Simulation summary

LDA against the same mixture relaxed again gives Fe2Co3Ge (space group P-3m1) (compare: mixture) a LDA decomposition energy (compound minus competing-phase mixture) of -6 meV atom⁻¹.